First-principles data

Calculations on potassium sodium hydride (KNa2H3) (P-3m1) with r2SCAN yield a K 3p PDOS per atom integrated over occupied states of 6.0, an occupied K 3p band centre relative to the VBM of -13.05 eV, a H 1s PDOS per atom integrated over occupied states of 1.6 and an occupied H 1s band centre relative to the VBM of -0.60 eV.